First-principles data

With r2SCAN, we obtain for RhYbGe (Pnma, orthorhombic) an ε2^inter(3 eV) of 11 and an ε2^inter(5 eV) of 7.5. With HSE06, we obtain for Co5Pd (P-3m1) a computed energy band gap of 0.00 eV. Calculations on CLYB (R3̄m, rhombohedral) with r2SCAN+rVV10 yield an energy separation between the two highest valence bands of 0.01 eV. Calculations on PbAs₂O₆ (P3̄1m, trigonal) with HSE06 yield an average volume per atom of 12.7 A^3/atom. With vdW-DF-cx, we obtain for hexagonal close-packed zinc a compression modulus of 78 GPa. In the lab, it shows a bulk modulus of 60 GPa. With r2SCAN, we obtain for the XPS Cu 2p signal of wurtz-stannite MgCu₂SiS₄ (reference: copper, in space group 225) a core-level-to-VBM binding energy difference of 932.34 eV, a core-level shift (CLS) of -0.36 eV, a core-level shift excluding final-state screening of -1.55 eV and a final-state contribution to the core-level shift of 1.20 eV. With r2SCAN, we obtain for the (110) facet of cubic yttrium oxyfluoride (F4̄3m, cubic) (YOF-terminated, with YOF beneath) a shift of the outer Y atoms toward the vacuum, relative to the slab midplane of -0.19 Å, a shift of the outer O atoms toward the vacuum, relative to the slab midplane of -0.20 Å and a shift of the outer F atoms toward the vacuum, relative to the slab midplane of 0.24 Å. With r2SCAN + SOC, we obtain for holes in monoclinic ruthenium tetraphosphide (remark: The undoped crystal's own electrons and holes change the coefficient by 10 μV/K or more up to 10¹⁹ per cm³ at 900 K, and the second set's often at heavier doping and lower temperature too. Those values hang on the gap, and on giving electrons and holes the same relaxation time. r2SCAN usually makes a gap too narrow. HSE06 gives these bands a gap of 1.49 eV) a maximum PF/τ at 300 K of 28 ×10¹⁰ W/(m K² s), a maximum PF/τ at 600 K of 61 ×10¹⁰ W/(m K² s) and a maximum PF/τ at 900 K of 82 ×10¹⁰ W/(m K² s). Calculations on GaIr₅Hf₂ (Pbam, orthorhombic) with r2SCAN yield a DOS(EF) (with SOC) of 0.47 per eV per atom. Calculations on ZrAuZn (P-6m2) with r2SCAN yield an ε2^inter(0.5 eV) of 55, an ε2^inter(0.75 eV) of 42, an ε2^inter(1 eV) of 26, an ε2^inter(1.25 eV) of 25, an ε2^inter(1.5 eV) of 21 and an ε2^inter(2 eV) of 21. Calculations on Y₂GaInN₄ (R3m, rhombohedral) (+1.2% uniaxial strain along [11-20]) with PBEsol yield a frequency of the lowest Γ-point optical mode (negative values denote imaginary frequencies) of 41.12 1/cm. Calculations on Mg₇LiTe₇Cl (P4̄, tetragonal) with r2SCAN+rVV10 yield a magnetic moment per atom of 0.00 μB/atom. Calculations on IrCaGe (P2₁/c, monoclinic) with r2SCAN yield a DOS(EF) (with SOC) of 0.33 per eV per atom. With r2SCAN, we obtain for LaFe3Al2 (Cmmm) a shear modulus μ of 56 GPa and a tensile modulus of 139 GPa. With PBEsol, we obtain for TiTeSe4 (C2/m) a near-Fermi-level density of states (DOS, window half-width ≈ 0.2 eV) of 0.216 states/eV per atom. Calculations on γ-InSe (R3m) (at 3 GPa) with r2SCAN+D3(BJ) yield a computed direct gap Eg,dir of 0.910 eV. In the lab, InSe (rhombohedral, R3m) at ambient pressure shows a smallest direct gap of 1.35 eV. With PET-OMat-S (machine-learned potential), we obtain for PtIrNb₂Si₂ (Pmc2₁, orthorhombic) (1 + 1 superlattice) a formation enthalpy of -0.84 eV/atom. With r2SCAN, we obtain for NiSr (Cmcm, orthorhombic) a DOS at the Fermi level of 0.55 per eV per atom. Calculations on In₀.₀₉Ge₀.₁As₀.₂₉Se₀.₅₂ glass with r2SCAN (remark: a learned potential made the glass) yield a static dielectric constant of 12.963. Calculations on Th₂N₂ClF (R3̄m, rhombohedral) with r2SCAN+rVV10 yield a shear modulus μ of 34 GPa and a tensile modulus of 89 GPa. With r2SCAN, we obtain for AlTa6C3S6 (C2/m) a mean Al Bader volume of 4.6 Å3, a mean Ta Bader volume of 11.7 Å3, a mean C Bader volume of 11.7 Å3 and a mean S Bader volume of 22.3 Å3. Calculations on cubic LiZn(111) grown on fcc Cu(100), fit 4 with r2SCAN+rVV10 yield a work of separation (WoS) of 2.08 J/m^2, a d_min (film–substrate) of 2.25 Å and a ΔΦ (LiZn relative to Cu) of -1.71 eV. Calculations on a Ti-site vacancy in bismuth pyrotitanate (C2/m, monoclinic) (in the growth that favours it most) with r2SCAN with HSE06 band edges (remark: further charges may be stable) yield an E_form (EF at midgap) of 2.21 eV. With r2SCAN with HSE06 band edges, we obtain for ScRh on AlN(0001) (remark: this method failed its lab check) an n-SBH of 2.74 eV and a p-SBH of 2.86 eV.